Calculated properties

monoclinic Ga2Se5 [C2/m], isolated sheet, 1-layer by MGGAC → E_vac − E_CBM 3.82 eV
monoclinic HfZr3S8 [P2/m], isolated sheet, 1-layer by MGGAC → E_vac − E_CBM 5.36 eV